DFT results

## orthorhombic calcium vanadium oxide Ca2VO4 in Pbam, No. 55
r2SCAN+U results
modulus of elasticity in shear: 80.3 GPa
Young's modulus E: 203 GPa
Poisson's ratio ν: 0.27
ρ: 3.89 g/cc
bulk modulus B: 144 GPa
A^U: 0.31

## orthorhombic scandium palladium silicide ScPdSi2 in Cmcm, No. 63
DFT-r2SCAN results
modulus of elasticity in shear: 58.8 GPa
Young's modulus E: 154 GPa
Poisson's ratio ν: 0.31
ρ: 5.25 g/cc
bulk modulus B: 129 GPa
A^U: 0.28

## trigonal Y3IrAg2 intermetallic in P-3m1, No. 164
DFT-r2SCAN results
modulus of elasticity in shear: 33.0 GPa
Young's modulus E: 88.5 GPa
Poisson's ratio ν: 0.34
ρ: 8.39 g/cc
bulk modulus B: 92.1 GPa
A^U: 0.05

## monoclinic potassium lead chloride KPb2Cl5 in P21/c, No. 14
r2SCAN+rVV10 results
modulus of elasticity in shear: 13.5 GPa
Young's modulus E: 35.1 GPa
Poisson's ratio ν: 0.30
ρ: 4.87 g/cc
bulk modulus B: 28.7 GPa
A^U: 0.20
experimental value: shear modulus 11 GPa (monoclinic, G44 component), Young's modulus 24.9 GPa (single crystal, E2, along axis 2, approximate), density 4.629 g/cm³ (monoclinic)

## AgBiBr4 in P2/m
r2SCAN+rVV10 results
modulus of elasticity in shear: 7 GPa
Young's modulus E: 19 GPa

## monoclinic AgHfTeO6 in C2/c, No. 15
DFT-r2SCAN results
modulus of elasticity in shear: 38.0 GPa
Young's modulus E: 98.7 GPa
Poisson's ratio ν: 0.30
ρ: 7.09 g/cc
bulk modulus B: 65.2 GPa
A^U: 1.7

## triclinic TlPuH2Br8 in P-1, No. 2
r2SCAN+rVV10 results
modulus of elasticity in shear: 4.1 GPa
Young's modulus E: 11.1 GPa
Poisson's ratio ν: 0.33
ρ: 4.83 g/cc
bulk modulus B: 10.6 GPa
A^U: 3.0

## trigonal Ba3SnGe2O8 in P-3m1, No. 164
DFT-r2SCAN results
modulus of elasticity in shear: 26.3 GPa
Young's modulus E: 70.7 GPa
Poisson's ratio ν: 0.34
ρ: 5.69 g/cc
bulk modulus B: 74.4 GPa
A^U: 1.5

## monoclinic Ge5Se6 in C2/m, No. 12
DFT-r2SCAN results
modulus of elasticity in shear: 22.8 GPa
Young's modulus E: 57.1 GPa
Poisson's ratio ν: 0.25
ρ: 5.54 g/cc
bulk modulus B: 37.6 GPa
A^U: 0.55

## BaAlSi in P-6m2
DFT-r2SCAN results
modulus of elasticity in shear: 40.7 GPa
Young's modulus E: 96.8 GPa
Poisson's ratio ν: 0.19
ρ: 3.82 g/cc
bulk modulus B: 50.9 GPa
A^U: 0.13

## rhombohedral zirconium tin carbide Zr6SnC in R-3, No. 148
DFT-r2SCAN results
modulus of elasticity in shear: 51.6 GPa
Young's modulus E: 134 GPa
Poisson's ratio ν: 0.29
ρ: 6.69 g/cc
bulk modulus B: 108 GPa
A^U: 0.20

## monoclinic strontium gallium arsenide Sr3Ga2As4 in C2/c, No. 15
DFT-r2SCAN results
modulus of elasticity in shear: 28 GPa
Young's modulus E: 70 GPa